DFT results

Task: estimate the SG4 result for In3Ga2BSb6 [P3m1, trigonal].
Answer: unit cell volume (12 atoms) 355.2 Å³